Computed values

Q: What does r²SCAN give for the (101̄4) face of Sc₂NSe (R3̄m) (remark: on (10−14), N next to Sc, H to N)?
A: The EFS(NH₃ dissociation, adjacent fragments, r²SCAN) is -0.81 eV.